When SnGe5 (Imm2) is calculated with DFT (PBEsol), the volume of the unit cell (12 atoms) is 296.7 Å³.
We ran DFT (LDA) on TiRh (P4/nmm) and found that its volume of the unit cell is 57.21 Å³, its number of formula units Z is 2 and its volume per atom is 14.30 Å³.
When NaBiO2 (Ibam) is calculated with DFT (r2SCAN), the volume of the conventional unit cell (32 atoms) is 560.6 Å³ and the volume per atom is 17.52 Å³.
We ran PET-OMat-S (machine-learned potential) on Sr2PtTeO6 (I4/m) and found that its volume of the conventional unit cell (Z = 2) is 277.2 Å³ and its volume per atom is 13.86 Å³.
When Li2BaBiP (I4mm) is calculated with MS-PBEl, the unit cell volume is 245.8 Å³ and the number of atoms in the cell is 10.
We ran DFT (r2SCAN) on Ca8RhAg2 (C2/m) and found that its unit cell volume (22 atoms) is 675.6 Å³ and its volume per atom is 30.71 Å³.
We ran DFT (r2SCAN) on PbZrO4 (P2/c) and found that its conventional cell volume (12 atoms) is 157.9 Å³.
When Pr3Co6Cd2 (Im-3m) is calculated with DFT (PBE), the volume of the conventional unit cell (Z = 4) is 810.9 Å³.
When LiDyO2 (P21/c) is calculated with DFT (r2SCAN), the unit cell volume is 206.9 Å³ and the number of atoms in the cell is 16.
When Ga2In3N5 (C2/m) is calculated with SevenNet-l3i5 (machine-learned potential), the conventional cell volume is 235.9 Å³, the number of atoms in the cell is 20 and the volume per atom is 11.79 Å³.
When Cu7InAl6O14 (P63/m) is calculated with DFT (r2SCAN), the unit cell volume is 583.5 Å³ and the number of atoms in the cell is 56.
We ran PET-OMAD-S (machine-learned potential) on Hf3SnS8 (I-42m) and found that its volume of the conventional unit cell (Z = 2) is 481.5 Å³.
We ran DFT (PBE) on Rb3TaSe4 (I-42m) and found that its unit cell volume is 750.7 Å³, its number of formula units Z is 2 and its volume per atom is 46.92 Å³.
When Ni2HfGe (P63/mmc) is calculated with DFT (r2SCAN), the cell volume is 112.0 Å³, the number of formula units Z is 2 and the volume per atom is 14.00 Å³.
When As3Se2 (R-3m) is calculated with optB86b-vdW, the conventional cell volume (hexagonal axes) is 331.5 Å³, the number of formula units Z is 3 and the volume per atom is 22.10 Å³.
We ran WC on Mg2SnZnO4 (Cmmm) and found that its unit-cell volume is 184.5 Å³, its number of formula units Z is 2 and its volume per atom is 11.53 Å³.